First-principles data

Formula; Symmetry; Theory; Remark; Result
RhCuAl₂; Fm-3m, no. 225; DFT (PBEsol); -; "cell volume V 209.8 Å³; number of atoms in the cell 16"
V₂WFe; Fm-3m, no. 225; DFT (r2SCAN); -; cell volume V (16 atoms) 207.9 Å³
Li₃PS₃; R3m, no. 160; DFT (r2SCAN); -; cell volume V (hexagonal axes, Z = 3) 382.6 Å³
MgZn₃O₄; P3m1, no. 156; rigid-ion Morse (force field); -; "cell volume V 93.88 Å³; number of atoms in the cell 8; volume per atom 11.73 Å³"
SbP3O4F4; P1; rVV10; -; cell volume V (12 atoms) 193.3 Å³
Cd2AlGa3S8; C2; SevenNet-0 (machine-learned potential); -; "cell volume V 660.5 Å³; number of formula units Z 2; volume per atom 23.59 Å³"
Ti₃AuN; Pm-3m, no. 221; DFT (PBEsol); -; cell volume V (Z = 1) 68.30 Å³
Al₃Zr₇N₁₁; P31m, no. 157; DFT (r2SCAN); -; cell volume V (Z = 3) 763.6 Å³
Cs₂Ca₂W₃O₁₂; P2₁3, no. 198; DFT (r2SCAN); -; "cell volume V 1553 Å³; number of atoms in the cell 76; volume per atom 20.43 Å³"
DyPdAl; Pnma, no. 62; DFT (r2SCAN); -; "cell volume V 235.3 Å³; number of atoms in the cell 12"
ilmenite-type SnTiO₃; R-3, no. 148; r²SCAN+rVV10; -; cell volume V (hexagonal axes, Z = 6) 455.6 Å³
FeTaO₂Se₂; Cmmm, no. 65; DFT (PBEsol); not the ground state; cell volume V (Z = 2) 188.0 Å³
SnGeSi14; Cm; DFT (r2SCAN); -; "cell volume V 673.2 Å³; number of atoms in the cell 32; volume per atom 21.04 Å³"
SrYAuTe₂S; Cmcm, no. 63; r²SCAN+rVV10; -; "cell volume V 652.3 Å³; number of formula units Z 4"
ZnWO₄; P3₁21, no. 152; DFT (r2SCAN); -; "cell volume V 326.7 Å³; number of atoms in the cell 18"
SnPbZr₂O₆; Pmm2, no. 25; DFT (PBE); -; "cell volume V 149.3 Å³; number of formula units Z 1"
PbHg₂Zn₂Se₅; R3m, no. 160; DFT (LDA); -; cell volume V (hexagonal axes, 30 atoms) 824.8 Å³
HfMoTiN₃; Imm2, no. 44; vdW-DF-C09; -; "cell volume V 124.1 Å³; number of atoms in the cell 12"
Pb₂Sb₂O₄ICl; Amm2, no. 38; hybrid DFT (HSE06); -; "cell volume V 422.8 Å³; number of atoms in the cell 20"
Al₂AsSb; R3m, no. 160; DFT (PBE); -; "cell volume V (hexagonal axes) 321.0 Å³; number of formula units Z 3"
MgCd₄Se₅; I-4, no. 82; PBEsol+D3(BJ); -; cell volume V (20 atoms) 549.6 Å³
RbBS₂; R-3c, no. 167; DFT (PBEsol); -; "cell volume V (hexagonal axes) 1931 Å³; number of formula units Z 18"
Hf₄ZrCo₅; P4/mmm, no. 123; DFT (PBEsol); -; "cell volume V 152.2 Å³; number of formula units Z 1"
zinc-blende SiGe; F-43m; GFN1-xTB (tight binding); -; "cell volume V (8 atoms) 185.1 Å³; volume per atom 23.14 Å³"
AuCu3-type YIn₃; Pm-3m, no. 221; PW91; -; cell volume V (4 atoms) 100.8 Å³
UNBr; R-3m, no. 166; r²SCAN+D4; -; "cell volume V (hexagonal axes, Z = 6) 388.6 Å³; volume per atom 21.59 Å³"
Rb₃TcH₆; Fm-3m, no. 225; DFT (PBEsol); -; "cell volume V (40 atoms) 682.0 Å³; volume per atom 17.05 Å³"
ilmenite-type ZnSiO₃; R-3, no. 148; rigid-ion Morse (force field); -; "cell volume V (hexagonal axes) 272.1 Å³; number of formula units Z 6"
RuCoSi; P4/nmm; SevenNet-l3i5 (machine-learned potential); -; "cell volume V 74.90 Å³; number of atoms in the cell 6"
Cs₃Au; Cmcm, no. 63; optB86b-vdW; -; "cell volume V (Z = 4) 965.4 Å³; volume per atom 60.34 Å³"
TaNiGa; P-62m; vdW-DF3-opt1; -; cell volume V (Z = 3) 125.5 Å³
LaB₆; Pm-3m, no. 221; DFT (r2SCAN); -; cell volume V (Z = 1) 71.60 Å³